DFT results

At the r2SCAN level, Sc6P2Se3S in C2/m shows a ⟨V_Bader⟩(Sc) of 11.0 Å3, a ⟨V_Bader⟩(P) of 27.2 Å3, a ⟨V_Bader⟩(Se) of 29.1 Å3 and a ⟨V_Bader⟩(S) of 25.4 Å3.